First-principles data

Within r2SCAN+U+rVV10, RbTl2TiBr6 (space group P-1) is found to have a V_zz(Rb) of 3.70 ×10²¹ V/m², a Rb-site field-gradient asymmetry parameter of 0.08, a magnitude of the Rb quadrupole coupling constant of 11.9 MHz, a max. NQR freq. (Rb) of 5.97 MHz, a V_zz(Tl) of 1.40 ×10²¹ V/m² and a Tl-site field-gradient asymmetry parameter of 0.94. BaCa2Sb2 (space group P-3m1) was studied in r2SCAN with spin–orbit coupling (remark: The undoped crystal's own electrons and holes change the coefficient by 10 μV/K or more up to 10¹⁸ per cm³ at 900 K, and the second set's often at heavier doping and lower temperature too. Those values hang on the gap, and on giving electrons and holes the same relaxation time. r2SCAN usually makes a gap too narrow. HSE06 gives these bands a gap of 1.62 eV), where its 900 K thermoelectric power (TEP) without doping equals -571 μV/K. AuVS2 (space group P63/mmc) was studied in r2SCAN with spin–orbit coupling, where its m_L(V) with spins along the c direction equals -0.003 μ_B and its orbital moment of V for a-axis magnetisation equals -0.011 μ_B. Ti2GaN (space group P63/mmc) was studied in r2SCAN meta-GGA, where its mean atomic volume equals 12.9 A^3/atom. Within r2SCAN meta-GGA, BaLaCu10 (space group Pmmm) is found to have an unscreened Drude plasma frequency ħω_p of 4.29 eV, a minimum unscreened plasma energy over polarizations of 3.37 eV, a localized surface plasmon resonance quality factor −ε_1/ε_2 at 633 nm of 0.66, a total solar absorptance of an opaque surface of 33 %, a visible light transmittance of a 10 nm film of 40 % and a spectral width of the indefinite-permittivity range of 0.00 eV. Within r2SCAN meta-GGA, BaAuZn (space group Immm) is found to have a mean Bader charge on barium atoms of 1.27 e, a mean Bader charge on gold atoms of -1.07 e and a mean Bader charge on zinc atoms of -0.20 e. Within r2SCAN+rVV10, tetragonal LaCuOSe(102) on tetragonal BaTiO3(100) is found to have a work of separation (WoS) of 1.49 J m⁻², a shortest nearest-neighbor distance across the interface of 1.94 Å and an interfacial dipole of -0.603 eV. SrMgRh (space group P4/nmm) was studied in r2SCAN meta-GGA, where its magnitude of the Mg quadrupole coupling constant equals 0.522 MHz, its max. NQR freq. (Mg) equals 0.156 MHz, its V_zz(Rh) equals -1.74 ×10²¹ V/m² and its Rh-site field-gradient asymmetry parameter equals 0.00.